Computed values

According to r2SCAN, LiAlOS in Pmc2_1, No. 26 has an energy above hull (E_hull) of 71 meV per atom, an atomization energy per atom of 4.92 eV/atom and a density ρ of 2.25 g/cc.
At the r2SCAN level, ScTaSi2O8 in I-4m2, No. 119 shows an energy above hull (E_hull) of 35 meV per atom, an atomization energy per atom of 6.89 eV/atom, a density ρ of 5.48 g/cc and a SOC-corrected formation energy of -3.214 eV/atom.